DFT results

Crystal & Space group & Functional & Result \\
\hline
SrP2O6 & C2/m & PET-MAD-S 1.6 (machine-learned potential) & volume of the conventional unit cell 200.2 Å³; number of atoms in the cell 18 \\
Mg2TiNbIr2Zn2 & P-4m2 & SOGGA & volume of the conventional unit cell (8 atoms) 120.5 Å³; volume per atom 15.06 Å³ \\
chalcopyrite CdSiAs2 & I-42d & DFT (PBEsol) & volume of the conventional unit cell (Z = 4) 380.7 Å³ \\
Y2AlCrO6 & P2_1/c, monoclinic & r²SCAN+U & volume of the conventional unit cell 211.8 Å³; number of formula units Z 2 \\
TaNbRuN3 & Amm2 & PET-OMAD-S (machine-learned potential) & volume of the conventional unit cell 125.3 Å³; number of formula units Z 2; volume per atom 10.45 Å³ \\
KBa4Sr3Bi3Te3 & R3 & r²SCAN+rVV10 & volume of the conventional unit cell (hexagonal axes) 1645 Å³; number of atoms in the cell 42; volume per atom 39.16 Å³ \\
CuGaSiSe4 & I-4 & r²SCAN+rVV10 & volume of the conventional unit cell 311.6 Å³; number of atoms in the cell 14 \\
CsCl-type CoSi & Pm-3m & DFT (PBE) & volume of the conventional unit cell (2 atoms) 21.77 Å³; volume per atom 10.89 Å³ \\
VNi2Ga & P21/m & DFT (PBEsol) & volume of the conventional unit cell (Z = 2) 93.97 Å³ \\
La2Se3 (lanthanum sesquiselenide) & R-3c, rhombohedral & optB88-vdW & volume of the conventional unit cell (hexagonal axes, Z = 6) 1016 Å³; volume per atom 33.88 Å³ \\
BaZnBr4 & Pnna, orthorhombic & r2SCAN meta-GGA & volume of the conventional unit cell 804.7 Å³; number of formula units Z 4 \\
hcp rhenium & P6_3/mmc, hexagonal & r2SCAN meta-GGA & volume of the conventional unit cell 29.40 Å³; number of atoms in the cell 2; volume per atom 14.70 Å³ \\
Cs2Rb2Mg4Sb3As & I4mm & DFT (PBEsol) & volume of the conventional unit cell 796.5 Å³; number of atoms in the cell 24 \\
K2CuAuS4 & Amm2, orthorhombic & r2SCAN meta-GGA & volume of the conventional unit cell (16 atoms) 487.7 Å³ \\
K4Sn4As2BiSb & I4mm, tetragonal & r2SCAN meta-GGA & volume of the conventional unit cell 861.0 Å³; number of formula units Z 2; volume per atom 35.87 Å³ \\
MnPd14Al & P4/mmm, tetragonal & r2SCAN meta-GGA & volume of the conventional unit cell (16 atoms) 236.8 Å³ \\